First-principles data

[linear response in PBEsol] Ti₂TaO [R3̄m]: λ = 0.50
[linear response in r2SCAN] ErMoC₂ [Pnma]: λ = 0.52
[linear response in PBEsol] TaTc3C [Pm-3m]: λ = 0.55
[linear response in PBEsol] RaAu₂ [P6/mmm]: λ = 0.26
[linear response in r2SCAN] TcIrB₄ [Pmm2]: λ = 0.65
[linear response in PBEsol] rocksalt TiN [Fm3̄m]: λ = 0.66
[linear response in PBEsol] LuRhH3 [Pm-3m]: λ = 0.72
[linear response in PBEsol] PtGaGe [F4̄3m]: λ = 0.56
[linear response in PBEsol] MgCdGa [F4̄3m]: λ = 0.34
[linear response in PBEsol] Mg₂IrH₄ [C2/m]: λ = 0.66
[linear response in PBEsol] SrSn5 [P6/mmm]: λ = 1.03
[linear response in PBEsol] LaAgSi [P6̄m2]: λ = 0.50